Al$_{6}$Cd$_{4}$O$_{12}$S [I$\bar{4}$3m], n-type conduction by r²SCAN + spin-orbit coupling → 900 K Seebeck coefficient when doped to 1e+18 carriers per cubic centimeter -519 uV/K, 900 K Seebeck coefficient when doped to 1e+19 carriers per cubic centimeter -323 uV/K, 900 K Seebeck coefficient when doped to 1e+20 carriers per cubic centimeter -144 uV/K
NdTeCl [P4/nmm], hole carriers by r²SCAN + spin-orbit coupling (remark: The undoped crystal's own electrons and holes change the coefficient by 10 μV/K or more up to 10¹⁸ per cm³ at 600 K and up to 10¹⁹ at 900 K, and the second set's often at heavier doping and lower temperature too. Those values hang on the gap, and on giving electrons and holes the same relaxation time. r2SCAN usually makes a gap too narrow. In the DFT code and without spin-orbit coupling, HSE06 gives these bands a gap of 1.00 eV) → 900 K Seebeck coefficient when doped to 1e+18 carriers per cubic centimeter 15 uV/K, 900 K Seebeck coefficient when doped to 1e+19 carriers per cubic centimeter 288 uV/K, 900 K Seebeck coefficient when doped to 1e+20 carriers per cubic centimeter 202 uV/K, 900 K Seebeck coefficient when doped to 1e+21 carriers per cubic centimeter 78 uV/K
SrSc2S4 [Pnma], holes by r²SCAN + spin-orbit coupling → 900 K Seebeck coefficient when doped to 1e+18 carriers per cubic centimeter 670 uV/K, 900 K Seebeck coefficient when doped to 1e+19 carriers per cubic centimeter 472 uV/K, 900 K Seebeck coefficient when doped to 1e+20 carriers per cubic centimeter 281 uV/K, 900 K Seebeck coefficient when doped to 1e+21 carriers per cubic centimeter 126 uV/K
RbCd4As3 [R-3m], electrons by r²SCAN + spin-orbit coupling (remark: The undoped crystal's own electrons and holes change the coefficient by 10 μV/K or more up to 10¹⁹ per cm³ at 300 K, up to 10¹⁹ at 600 K and up to 10¹⁹ at 900 K, and the second set's often at heavier doping and lower temperature too. Those values hang on the gap, and on giving electrons and holes the same relaxation time. r2SCAN usually makes a gap too narrow) → 900 K Seebeck coefficient when doped to 1e+18 carriers per cubic centimeter -70 uV/K, 900 K Seebeck coefficient when doped to 1e+19 carriers per cubic centimeter -78 uV/K, 900 K Seebeck coefficient when doped to 1e+20 carriers per cubic centimeter -80 uV/K
GaMg$_{2}$AgS$_{4}$ [I$\bar{4}$2m], hole carriers by HSE06 + spin-orbit coupling → 900 K Seebeck coefficient when doped to 1e+18 carriers per cubic centimeter 845 uV/K, 900 K Seebeck coefficient when doped to 1e+19 carriers per cubic centimeter 647 uV/K, 900 K Seebeck coefficient when doped to 1e+20 carriers per cubic centimeter 448 uV/K, 900 K Seebeck coefficient when doped to 1e+21 carriers per cubic centimeter 251 uV/K
AuK$_{3}$Ge$_{4}$ [Pmmn], hole carriers by r²SCAN + spin-orbit coupling (remark: The undoped crystal's own electrons and holes change the coefficient by 10 μV/K or more up to 10¹⁸ per cm³ at 900 K, and the second set's often at heavier doping and lower temperature too. Those values hang on the gap, and on giving electrons and holes the same relaxation time. r2SCAN usually makes a gap too narrow. HSE06 gives these bands a gap of 1.13 eV) → 900 K Seebeck coefficient when doped to 1e+18 carriers per cubic centimeter 380 uV/K, 900 K Seebeck coefficient when doped to 1e+19 carriers per cubic centimeter 501 uV/K, 900 K Seebeck coefficient when doped to 1e+20 carriers per cubic centimeter 313 uV/K, 900 K Seebeck coefficient when doped to 1e+21 carriers per cubic centimeter 142 uV/K
Ag$_{2}$CaF$_{8}$ [I422], n-type conduction by r²SCAN + spin-orbit coupling → 900 K Seebeck coefficient when doped to 1e+18 carriers per cubic centimeter -830 uV/K, 900 K Seebeck coefficient when doped to 1e+19 carriers per cubic centimeter -633 uV/K, 900 K Seebeck coefficient when doped to 1e+20 carriers per cubic centimeter -435 uV/K, 900 K Seebeck coefficient when doped to 1e+21 carriers per cubic centimeter -237 uV/K
β-Ge$_{3}$N$_{4}$, n-type conduction by HSE06 + spin-orbit coupling → 900 K Seebeck coefficient when doped to 1e+18 carriers per cubic centimeter -470 uV/K, 900 K Seebeck coefficient when doped to 1e+19 carriers per cubic centimeter -276 uV/K, 900 K Seebeck coefficient when doped to 1e+20 carriers per cubic centimeter -110 uV/K
Li2Pt(OH)6 [P-3], holes by r²SCAN + spin-orbit coupling (remark: The holes are so heavy that they may hop rather than move in bands, which the calculation assumes) → 900 K Seebeck coefficient when doped to 1e+18 carriers per cubic centimeter 848 uV/K, 900 K Seebeck coefficient when doped to 1e+19 carriers per cubic centimeter 650 uV/K, 900 K Seebeck coefficient when doped to 1e+20 carriers per cubic centimeter 451 uV/K, 900 K Seebeck coefficient when doped to 1e+21 carriers per cubic centimeter 249 uV/K
rock salt MgS, hole carriers by HSE06 + spin-orbit coupling → 900 K Seebeck coefficient when doped to 1e+18 carriers per cubic centimeter 789 uV/K, 900 K Seebeck coefficient when doped to 1e+19 carriers per cubic centimeter 591 uV/K, 900 K Seebeck coefficient when doped to 1e+20 carriers per cubic centimeter 394 uV/K, 900 K Seebeck coefficient when doped to 1e+21 carriers per cubic centimeter 205 uV/K
La$_{2}$SrO$_{4}$ [Fd$\bar{3}$m], hole carriers by r²SCAN + spin-orbit coupling (remark: The holes are so heavy that they may hop rather than move in bands, which the calculation assumes) → 900 K Seebeck coefficient when doped to 1e+18 carriers per cubic centimeter 898 uV/K, 900 K Seebeck coefficient when doped to 1e+19 carriers per cubic centimeter 700 uV/K, 900 K Seebeck coefficient when doped to 1e+20 carriers per cubic centimeter 502 uV/K, 900 K Seebeck coefficient when doped to 1e+21 carriers per cubic centimeter 304 uV/K
Sn$_{3}$S$_{4}$ [R$\bar{3}$m], hole carriers by r²SCAN + spin-orbit coupling (remark: The undoped crystal's own electrons and holes change the coefficient by 10 μV/K or more up to 10²¹ per cm³ at 300 K, up to 10²¹ at 600 K and up to 10²¹ at 900 K, and the second set's often at heavier doping and lower temperature too. Those values hang on the overlap, and on giving electrons and holes the same relaxation time. r2SCAN can close a real gap. HSE06 gives these bands no gap) → 900 K Seebeck coefficient when doped to 1e+18 carriers per cubic centimeter 12 uV/K, 900 K Seebeck coefficient when doped to 1e+19 carriers per cubic centimeter 12 uV/K, 900 K Seebeck coefficient when doped to 1e+20 carriers per cubic centimeter 13 uV/K, 900 K Seebeck coefficient when doped to 1e+21 carriers per cubic centimeter 21 uV/K
wurtzite-stannite Cu2HgGeS4 [Pmn21], holes by r²SCAN + spin-orbit coupling (remark: The undoped crystal's own electrons and holes change the coefficient by 10 μV/K or more up to 10¹⁹ per cm³ at 600 K and up to 10²⁰ at 900 K, and the second set's often at heavier doping and lower temperature too. Those values, of which some even have their sign reversed, hang on the gap, and on giving electrons and holes the same relaxation time. r2SCAN usually makes a gap too narrow. HSE06 gives these bands a gap of 1.18 eV) → 900 K Seebeck coefficient when doped to 1e+18 carriers per cubic centimeter -157 uV/K, 900 K Seebeck coefficient when doped to 1e+19 carriers per cubic centimeter 24 uV/K, 900 K Seebeck coefficient when doped to 1e+20 carriers per cubic centimeter 327 uV/K, 900 K Seebeck coefficient when doped to 1e+21 carriers per cubic centimeter 164 uV/K
La$_{4}$N$_{2}$Se$_{3}$ [C2/c], n-type conduction by HSE06 + spin-orbit coupling → 900 K Seebeck coefficient when doped to 1e+18 carriers per cubic centimeter -664 uV/K, 900 K Seebeck coefficient when doped to 1e+19 carriers per cubic centimeter -466 uV/K, 900 K Seebeck coefficient when doped to 1e+20 carriers per cubic centimeter -268 uV/K, 900 K Seebeck coefficient when doped to 1e+21 carriers per cubic centimeter -79 uV/K
TaN [I41md], electrons by r²SCAN + spin-orbit coupling (remark: The undoped crystal's own electrons and holes change the coefficient by 10 μV/K or more up to 10¹⁸ per cm³ at 600 K and up to 10¹⁹ at 900 K, and the second set's often at heavier doping and lower temperature too. Those values, of which some even have their sign reversed, hang on the gap, and on giving electrons and holes the same relaxation time. r2SCAN usually makes a gap too narrow. HSE06 gives these bands a gap of 0.75 eV) → 900 K Seebeck coefficient when doped to 1e+18 carriers per cubic centimeter 37 uV/K, 900 K Seebeck coefficient when doped to 1e+19 carriers per cubic centimeter -375 uV/K, 900 K Seebeck coefficient when doped to 1e+20 carriers per cubic centimeter -337 uV/K, 900 K Seebeck coefficient when doped to 1e+21 carriers per cubic centimeter -175 uV/K
ZnIn2TeS3 [P1], electrons by r²SCAN + spin-orbit coupling → 900 K Seebeck coefficient when doped to 1e+18 carriers per cubic centimeter -440 uV/K, 900 K Seebeck coefficient when doped to 1e+19 carriers per cubic centimeter -249 uV/K, 900 K Seebeck coefficient when doped to 1e+20 carriers per cubic centimeter -106 uV/K
Cd$_{2}$GeP$_{4}$ [Pnma], n-type conduction by r²SCAN + spin-orbit coupling (remark: The undoped crystal's own electrons and holes change the coefficient by 10 μV/K or more up to 10¹⁸ per cm³ at 900 K, and the second set's often at heavier doping and lower temperature too. Those values hang on the gap, and on giving electrons and holes the same relaxation time. r2SCAN usually makes a gap too narrow. HSE06 gives these bands a gap of 1.26 eV) → 900 K Seebeck coefficient when doped to 1e+18 carriers per cubic centimeter -439 uV/K, 900 K Seebeck coefficient when doped to 1e+19 carriers per cubic centimeter -445 uV/K, 900 K Seebeck coefficient when doped to 1e+20 carriers per cubic centimeter -254 uV/K, 900 K Seebeck coefficient when doped to 1e+21 carriers per cubic centimeter -88 uV/K
AlSiTe [R$\bar{3}$m], n-type conduction by HSE06 + spin-orbit coupling → 900 K Seebeck coefficient when doped to 1e+18 carriers per cubic centimeter -731 uV/K, 900 K Seebeck coefficient when doped to 1e+19 carriers per cubic centimeter -533 uV/K, 900 K Seebeck coefficient when doped to 1e+20 carriers per cubic centimeter -337 uV/K, 900 K Seebeck coefficient when doped to 1e+21 carriers per cubic centimeter -155 uV/K
GaMgAg$_{2}$F$_{7}$ weberite, hole carriers by r²SCAN + spin-orbit coupling (remark: The holes are so heavy that they may hop rather than move in bands, which the calculation assumes) → 900 K Seebeck coefficient when doped to 1e+18 carriers per cubic centimeter 875 uV/K, 900 K Seebeck coefficient when doped to 1e+19 carriers per cubic centimeter 677 uV/K, 900 K Seebeck coefficient when doped to 1e+20 carriers per cubic centimeter 478 uV/K, 900 K Seebeck coefficient when doped to 1e+21 carriers per cubic centimeter 278 uV/K
SnZn$_{2}$GeN$_{4}$ [Pmn2$_{1}$], n-type conduction by HSE06 + spin-orbit coupling → 900 K Seebeck coefficient when doped to 1e+18 carriers per cubic centimeter -416 uV/K, 900 K Seebeck coefficient when doped to 1e+19 carriers per cubic centimeter -226 uV/K, 900 K Seebeck coefficient when doped to 1e+20 carriers per cubic centimeter -81 uV/K
CdGeP$_{2}$ chalcopyrite, n-type conduction by r²SCAN + spin-orbit coupling → 900 K Seebeck coefficient when doped to 1e+18 carriers per cubic centimeter -543 uV/K, 900 K Seebeck coefficient when doped to 1e+19 carriers per cubic centimeter -364 uV/K, 900 K Seebeck coefficient when doped to 1e+20 carriers per cubic centimeter -242 uV/K, 900 K Seebeck coefficient when doped to 1e+21 carriers per cubic centimeter -125 uV/K
Ag3GeF7 [Cm], electrons by HSE06 + spin-orbit coupling → 900 K Seebeck coefficient when doped to 1e+18 carriers per cubic centimeter -566 uV/K, 900 K Seebeck coefficient when doped to 1e+19 carriers per cubic centimeter -368 uV/K, 900 K Seebeck coefficient when doped to 1e+20 carriers per cubic centimeter -182 uV/K
TiCa$_{6}$O$_{8}$ [Fm$\bar{3}$m], hole carriers by r²SCAN + spin-orbit coupling → 900 K Seebeck coefficient when doped to 1e+18 carriers per cubic centimeter 866 uV/K, 900 K Seebeck coefficient when doped to 1e+19 carriers per cubic centimeter 668 uV/K, 900 K Seebeck coefficient when doped to 1e+20 carriers per cubic centimeter 470 uV/K, 900 K Seebeck coefficient when doped to 1e+21 carriers per cubic centimeter 273 uV/K
ScCu$_{2}$YO$_{4}$ [P$\bar{3}$m1], hole carriers by HSE06 + spin-orbit coupling → 900 K Seebeck coefficient when doped to 1e+18 carriers per cubic centimeter 873 uV/K, 900 K Seebeck coefficient when doped to 1e+19 carriers per cubic centimeter 675 uV/K, 900 K Seebeck coefficient when doped to 1e+20 carriers per cubic centimeter 476 uV/K, 900 K Seebeck coefficient when doped to 1e+21 carriers per cubic centimeter 277 uV/K